Calculated properties

stannite Cu2ZnSiTe4, magnesium substitutional on copper (MgCu), under the most favorable growth conditions for the defect by r²SCAN+rVV10 with HSE06 band edges (remark: further charges may be stable) => formation energy with Fermi level in mid gap 0.93 eV